Computed values

According to r2SCAN meta-GGA, Ba6NiPdAu2 [R3] has a ΔE_hull of 87 meV per atom, a cohesion energy of 3.17 eV atom⁻¹, a density of states at the Fermi level of 0.47 per eV per atom, a bare electronic specific heat coefficient γ of 11.2 mJ/(mol K²), a density ρ of 5.56 g cm⁻³ and a heat of formation with spin-orbit effects included of -0.385 eV atom⁻¹.

At the r2SCAN meta-GGA level, Mg2Pd3In5 [Cmc2_1, #36] shows a ΔE_hull of 64 meV per atom, a cohesion energy of 3.20 eV atom⁻¹, a density of states at the Fermi level of 0.36 per eV per atom, a bare electronic specific heat coefficient γ of 8.4 mJ/(mol K²) and a density ρ of 7.70 g cm⁻³.

According to r2SCAN meta-GGA, Y2FeRh5B2 [P4/mbm, #127] has a ΔE_hull of 33 meV per atom, a cohesion energy of 5.96 eV atom⁻¹, a density of states at the Fermi level of 0.37 per eV per atom, a bare electronic specific heat coefficient γ of 8.8 mJ/(mol K²) and a density ρ of 9.06 g cm⁻³.

At the r2SCAN meta-GGA level, SrRu3O12 [R3c, #161] shows a ΔE_hull of 127 meV per atom, a cohesion energy of 4.46 eV atom⁻¹, a density of states at the Fermi level of 0.62 per eV per atom, a bare electronic specific heat coefficient γ of 23.5 mJ/(mol K²) and a density ρ of 3.05 g cm⁻³.

At the r2SCAN meta-GGA level, L10 NiPt [P4/mmm, #123] shows a ΔE_hull of 0.0 meV per atom, a cohesion energy of 5.30 eV atom⁻¹, a density of states at the Fermi level of 1.01 per eV per atom, a bare electronic specific heat coefficient γ of 4.74 mJ/(mol K²), a density ρ of 16.06 g cm⁻³ and a heat of formation with spin-orbit effects included of -0.124 eV atom⁻¹. Experiment gives Pt0.5Ni0.5 (alloy, Fm-3m) a formation enthalpy of -9.264 kJ/mol (298 K, solid solution, from solid Pt and Ni). Experiment gives Pt0.5Ni0.5 (alloy, disordered fcc, Fm-3m) a Sommerfeld coefficient of 12.81 mJ/(mol K²) (polycrystal, disordered, low-temperature specific heat).

At the r2SCAN meta-GGA level, La2YAu [P4mm, #99] shows a ΔE_hull of 56 meV per atom, a cohesion energy of 4.30 eV atom⁻¹, a density of states at the Fermi level of 0.86 per eV per atom, a bare electronic specific heat coefficient γ of 8.16 mJ/(mol K²), a density ρ of 7.61 g cm⁻³ and a heat of formation with spin-orbit effects included of -0.458 eV atom⁻¹.

According to r2SCAN+rVV10, PtPb3Bi [P42/mnm] has a ΔE_hull of 4 meV per atom, a cohesion energy of 3.75 eV atom⁻¹, a density of states at the Fermi level of 0.39 per eV per atom, a bare electronic specific heat coefficient γ of 4.55 mJ/(mol K²), a density ρ of 12.6 g cm⁻³ and a heat of formation with spin-orbit effects included of -0.107 eV atom⁻¹.

At the r2SCAN meta-GGA level, Hf3NiAl2C [Fd-3m] shows a ΔE_hull of 0.0 meV per atom, a cohesion energy of 6.27 eV atom⁻¹, a density of states at the Fermi level of 0.50 per eV per atom, a bare electronic specific heat coefficient γ of 8.19 mJ/(mol K²), a density ρ of 10.23 g cm⁻³ and a heat of formation with spin-orbit effects included of -0.770 eV atom⁻¹.